DFT results

r2SCAN predicts that phenakite-type BeP2N4 has a hole mass (in the ab plane) of 0.93 m_e and a hole mass (along c) of 1.9 m_e.